Simulation summary

With HSE06, we obtain for Bi<sub>2</sub>Ca<sub>2</sub>O<sub>2</sub>Se<sub>3</sub> [C2/m, No. 12] a computed band-gap energy of 1.24 eV.

With r2SCAN, we obtain for Ca7MnN6 [Pbcn] a computed band-gap energy of 0.38 eV.

Calculations on Zr<sub>2</sub>Cu<sub>4</sub>Te<sub>5</sub>S [Cm, No. 8] (+4.5% biaxial strain in the (001) plane, other dimensions held) with GW (G0W0@r2SCAN) yield a computed band-gap energy of 0.81 eV.

With HSE06, we obtain for a randomly substituted solid solution of Ni<sub>x</sub>Fe<sub>1−x</sub>MoO<sub>4</sub> (x = 0.5) [P2/c, No. 13] (remark: The cell didn't keep the structure that is given, since the atoms of one kind of site moved 0.09 Å together, so its values are those of a distorted form) a computed band-gap energy of 1.46 eV.

With HSE06, we obtain for K<sub>2</sub>Al<sub>2</sub>O<sub>7</sub>H<sub>6</sub> [Aea2, No. 41] a computed band-gap energy of 6.40 eV.

With LDA, we obtain for K<sub>2</sub>H<sub>6</sub>GeO<sub>6</sub> [R-3, No. 148] a computed band-gap energy of 4.19 eV.

Calculations on Co<sub>7</sub>Te<sub>4</sub>O<sub>12</sub>Br<sub>6</sub> [C2/c, No. 15] with HSE06 yield a computed band-gap energy of 3.82 eV.

Calculations on C<sub>11</sub>H<sub>6</sub>Cl<sub>2</sub>FN [P-1, No. 2] with r2SCAN+rVV10 yield a computed band-gap energy of 3.46 eV.

With HSE06, we obtain for Al<sub>2</sub>CO (aluminum monoxycarbide) [R-3m, No. 166] (+0.75% biaxial strain in the (10-10) plane) a computed band-gap energy of 1.65 eV.

With HSE06, we obtain for MgSrSb [I4/mmm, No. 139] (at 8 GPa) a computed band-gap energy of 0.00 eV.

With r2SCAN+rVV10, we obtain for Mg<sub>6</sub>AsPN<sub>2</sub> [I-42m, No. 121] a computed band-gap energy of 1.98 eV.

With HSE06, we obtain for CdNi(TeO3)2 [P1] a computed band-gap energy of 3.78 eV.